First-principles data

[r2SCAN meta-GGA] Eu₂(CN₂)F₂ (space group P-3m1): mean net atomic charge of Eu from Bader analysis = 1.66 e, mean net atomic charge of C from Bader analysis = 1.67 e, mean net atomic charge of N from Bader analysis = -1.65 e, mean net atomic charge of F from Bader analysis = -0.85 e
[r2SCAN meta-GGA] CaAcAsH₂ (space group Cmcm): ΔE_hull = 15 meV/atom, cohesive energy E_c = 3.73 eV per atom, mass per unit volume = 5.84 g/cm³, formation enthalpy with spin-orbit coupling = -1.100 eV per atom
[r2SCAN+U] YCrO3 (space group Pnma): elastic constant C44 = 93.7 GPa, elastic constant C55 = 122 GPa, elastic constant C66 = 123 GPa
[HSE06 hybrid DFT] BaGa₂B₂O₇ (space group Cmcm): high-frequency dielectric constant ε_∞ = 2.93, RI = 1.71, birefringence Δn = 0.080, below-gap reflectance = 0.069, electronic polarizability = 13.9 Å³ per formula unit
[r2SCAN meta-GGA] Mg₄Au₂Ga (space group R-3m): number of 5d electrons per gold atom in filled states = 9.8, E_F-referenced center of mass of the occupied Au 5d partial DOS = -5.25 eV, number of 4s electrons per gallium atom in filled states = 1.7, E_F-referenced center of mass of the occupied Ga 4s partial DOS = -6.43 eV, number of 4p electrons per gallium atom in filled states = 3.4, E_F-referenced center of mass of the occupied Ga 4p partial DOS = -3.01 eV
[r2SCAN+rVV10] Cs₄AgCdSnSb (space group Cm): G-modulus = 6 GPa, Young's modulus E = 15 GPa
[r2SCAN meta-GGA] ditantalum boride (Ta₂B) (space group I4/mcm): ΔH_f = -0.59 eV per atom
[MACE-MPA-0 (machine-learned potential)] NaBaLaBr₆ (space group P3): lowest optical-branch frequency at the BZ center (negative for an imaginary mode) = 51.68 1/cm
[r2SCAN meta-GGA] Ba₂CoN₂ (space group C2/m): nearest-neighbour Co–N distance = 1.81 Å, nearest-neighbour Ba–N distance = 2.61 Å
[r2SCAN+rVV10] CsCuZn₂Cl₆ (space group C2/c): ΔE_hull = 57 meV/atom, cohesive energy E_c = 3.05 eV per atom, mass per unit volume = 3.08 g/cm³
[PBEsol+SOC] D022 TaNi₃ (space group I4/mmm): electron-phonon resistivity at 300 K = 9.8 μΩ-cm
[r2SCAN meta-GGA] W₈AlB₃ (space group P422): electronic DOS in a window of about ±0.4 eV centered on the Fermi energy = 0.538 states/eV per atom, highest Γ-point phonon frequency of the simulation cell = 587.2 1/cm